Simulation summary

## Dion–Jacobson layered perovskite Ta₃Ba₂CsO₁₀, Sr substituting for Cs (Sr_Cs), in the growth that favours it most
r2SCAN with HSE06 band edges results
midgap formation energy: -0.94 eV

## Sr2ScGaO5 (Ima2), Zr on Sc's site, in the growth that favours it most
r2SCAN with HSE06 band edges results
remark: further charges may be stable
midgap formation energy: -0.63 eV

## Cd4Te3Se (Pmm2), N on Te's site, site 2g at 0 0.26 0.76, in the growth that favours it most
r2SCAN+rVV10 with HSE06 band edges results
midgap formation energy: 2.85 eV

## LaY3O6 (C2), Mg on La's site, site 2a at 0 0 0, in the growth that favours it most
r2SCAN with HSE06 band edges results
midgap formation energy: 0.90 eV

## ZrMg₄N₄ (P1̄), Co substituting for Zr (Co_Zr), in the growth that favours it most
r2SCAN with HSE06 band edges results
midgap formation energy: 2.06 eV

## PtLa₂BaO₅ (P4/mbm), N substituting for O (N_O), site 8k at 0.36 0.86 0.25, in the growth that favours it most
r2SCAN with HSE06 band edges results
midgap formation energy: 2.61 eV

## GaCdCuS₃ (Cm), F substituting for S (F_S), site 2a at 0.51 0 0.23, in the growth that favours it most
r2SCAN with HSE06 band edges results
midgap formation energy: 1.08 eV

## VCu₂RbS₄ (Ama2), Rb monovacancy (v_Rb), in the growth that favours it most
r2SCAN with HSE06 band edges results
remark: further charges may be stable
midgap formation energy: 0.21 eV

## ZnCd₇Te₈ (F4̄3m), Te monovacancy (V_Te), site 16e at 0.38 0.38 0.38, in the growth that favours it most
r2SCAN+rVV10 with HSE06 band edges results
remark: further charges may be stable
midgap formation energy: 1.77 eV

## diamond cubic silicon (Fd3̄m), interstitial Cl atom (Clᵢ), in the growth that favours it most
r2SCAN with HSE06 band edges results
midgap formation energy: 3.70 eV

## MgBa₄Si₂N₆ (Fddd), Mg monovacancy (V_Mg), in the growth that favours it most
r2SCAN with HSE06 band edges results
midgap formation energy: 3.13 eV

## In₄Bi₂S₉ (P3̄c1), Mg substituting for In (Mg_In), site 4d at 1/3 2/3 0.32, in the growth that favours it most
r2SCAN with HSE06 band edges results
remark: further charges may be stable
midgap formation energy: 0.11 eV